With r²SCAN, we obtain for Ra3Tl2O5Cl2 (#139) a mean net atomic charge of Tl from Bader analysis of 1.50 e, a mean net atomic charge of Ra from Bader analysis of 1.63 e, a mean net atomic charge of O from Bader analysis of -1.25 e and a mean net atomic charge of Cl from Bader analysis of -0.81 e.
With r²SCAN, we obtain for FeY6Si2S14 (#143) a mean net atomic charge of Y from Bader analysis of 2.05 e, a mean net atomic charge of Fe from Bader analysis of 1.09 e, a mean net atomic charge of Si from Bader analysis of 2.72 e and a mean net atomic charge of S from Bader analysis of -1.34 e.
Calculations on AuAg3F6 (#14) with r²SCAN yield a mean net atomic charge of Ag from Bader analysis of 0.80 e, a mean net atomic charge of Au from Bader analysis of 1.48 e and a mean net atomic charge of F from Bader analysis of -0.65 e.
With r²SCAN+rVV10, we obtain for HgBiRbCl6 (#163) a mean net atomic charge of Rb from Bader analysis of 0.88 e, a mean net atomic charge of Bi from Bader analysis of 1.76 e, a mean net atomic charge of Hg from Bader analysis of 0.97 e and a mean net atomic charge of Cl from Bader analysis of -0.60 e.
With r²SCAN+rVV10, we obtain for C11H14BCoF4 (Cc) a mean net atomic charge of Co from Bader analysis of 0.80 e, a mean net atomic charge of B from Bader analysis of 2.51 e, a mean net atomic charge of C from Bader analysis of -0.11 e, a mean net atomic charge of H from Bader analysis of 0.10 e and a mean net atomic charge of F from Bader analysis of -0.87 e.
Calculations on RbUCl5 (C2/c) with r²SCAN+U yield a mean net atomic charge of Rb from Bader analysis of 0.90 e, a mean net atomic charge of U from Bader analysis of 2.44 e and a mean net atomic charge of Cl from Bader analysis of -0.67 e.
With r²SCAN, we obtain for ScCu2Rb2S4 (#12) a mean net atomic charge of Rb from Bader analysis of 0.80 e, a mean net atomic charge of Cu from Bader analysis of 0.54 e, a mean net atomic charge of Sc from Bader analysis of 1.87 e and a mean net atomic charge of S from Bader analysis of -1.14 e.
With r²SCAN, we obtain for TaNb3Zn8 (P3m1) a mean net atomic charge of Ta from Bader analysis of 0.61 e, a mean net atomic charge of Nb from Bader analysis of 0.68 e and a mean net atomic charge of Zn from Bader analysis of -0.33 e.
With r²SCAN, we obtain for AmSiF7 (#4) a mean net atomic charge of Am from Bader analysis of 2.41 e, a mean net atomic charge of Si from Bader analysis of 3.43 e and a mean net atomic charge of F from Bader analysis of -0.83 e.
With r²SCAN, we obtain for MgNiIn5 (P4/mmm) a mean net atomic charge of Mg from Bader analysis of 1.50 e, a mean net atomic charge of Ni from Bader analysis of -0.51 e and a mean net atomic charge of In from Bader analysis of -0.20 e.
Calculations on Sc2Zr4Ti (R3m) with r²SCAN yield a mean net atomic charge of Sc from Bader analysis of 0.97 e, a mean net atomic charge of Zr from Bader analysis of -0.50 e and a mean net atomic charge of Ti from Bader analysis of 0.23 e.
Calculations on PbSbO2Br (#63) with r²SCAN yield a mean net atomic charge of Pb from Bader analysis of 1.38 e, a mean net atomic charge of Sb from Bader analysis of 1.90 e, a mean net atomic charge of O from Bader analysis of -1.29 e and a mean net atomic charge of Br from Bader analysis of -0.70 e.